Simulation summary

hexagonal RbCuC2 [P6_3/mmc] | HSE | theoretical least direct gap: 3.53 eV | density: 2.29 g/cm³
orthorhombic BaSmCuS3 [Cmcm] | HSE (remark: 4f levels left out) | theoretical least direct gap: 2.23 eV
CsPbF3 [R3c] | HSE | theoretical least direct gap: 4.83 eV
monoclinic KCrSnS4 [P2/m] | HSE | theoretical least direct gap: 2.36 eV
orthorhombic RaCO3 [Pmmn] | HSE | theoretical least direct gap: 6.75 eV
rhombohedral double perovskite La2NiMnO6 | r²SCAN+U | theoretical least direct gap: 2.39 eV
scheelite-type NaIO4 [I41/a] | HSE | theoretical least direct gap: 3.94 eV
rhombohedral ordered K0.5Na0.5NbO2 [R-3m] | HSE | theoretical least direct gap: 2.44 eV
B6S [Pmna] | HSE | theoretical least direct gap: 3.97 eV
rhombohedral ordered Bi2Te1.5Se1.5 [R3m] | HSE | theoretical least direct gap: 0.68 eV
monoclinic Bi3Al2Te3I2Br7 [Cm], no spin | r²SCAN+D4 | theoretical least direct gap: 1.82 eV
monoclinic KLaSiS4 [P2_1] | HSE | theoretical least direct gap: 3.70 eV
tetragonal PdCl2 [P4_2/m] | HSE | theoretical least direct gap: 2.38 eV
monoclinic Na2ZrS3 [C2/m] | HSE | theoretical least direct gap: 2.82 eV
monoclinic Na3BP2 [C2/c] | HSE | theoretical least direct gap: 2.58 eV
tetragonal CsClF4 [I4/mcm] | HSE | theoretical least direct gap: 5.94 eV | density: 3.03 g/cm³ | energy above competing phases: -54 meV/atom
orthorhombic KSnBr3 [Pnma] | HSEsol | theoretical least direct gap: 3.38 eV | theoretical band gap with spin-orbit coupling: 3.29 eV | density: 4.16 g/cm³ | energy above competing phases: 6 meV/atom
orthorhombic Cs2Au2SnS4 [Fddd] | HSEsol | theoretical least direct gap: 3.16 eV | theoretical band gap with spin-orbit coupling: 2.94 eV | density: 5.57 g/cm³ | energy above competing phases: -25 meV/atom
monoclinic K2W3O9(TeO3) [P2_1/c] | r²SCAN | theoretical least direct gap: 2.93 eV
rock-salt CdS | HSE | theoretical least direct gap: 2.77 eV | density: 5.92 g/cm³ | energy above competing phases: 136 meV/atom; vs experiment: CdS (P63mc): band gap 2.42 eV (bulk); CdS (phase not stated): density 4.82 g/cm³ (single crystal, hexagonal, class 6mm)
K2AgAuBr6 [P21/c] | HSE | theoretical least direct gap: 0.95 eV
LaYAc2O6 [P21/c] | r²SCAN | theoretical least direct gap: 4.80 eV
rhombohedral Na3VO4·3H2O [R3] | HSE | theoretical least direct gap: 5.73 eV
Ag2P2O7 [C2/m] | r²SCAN | theoretical least direct gap: 0.72 eV
cubic Ra2LuNbO6 [Fm-3m] | HSE | theoretical least direct gap: 4.54 eV
M-type LuTaO4 [C2/c] | r²SCANh | theoretical least direct gap: 5.67 eV | density: 9.86 g/cm³ | energy above competing phases: -61 meV/atom; vs experiment: LuTaO4 (phase not stated): density 9.75 g/cm³
K2ZnPb [Cmcm] | HSE | theoretical least direct gap: 0.80 eV
cubic Cs2LiBiBr6 [Fm-3m] | HSE | theoretical least direct gap: 4.12 eV
chalcopyrite CdGeP2 | HSE | theoretical least direct gap: 1.75 eV; vs experiment: band gap 1.8 eV
orthorhombic Hf2SnO5 [Amm2] | HSE | theoretical least direct gap: 3.61 eV
delafossite CuTaN2 [R-3m] | HSE | theoretical least direct gap: 1.75 eV
trigonal NaNbCl6 [P312] | HSE | theoretical least direct gap: 3.36 eV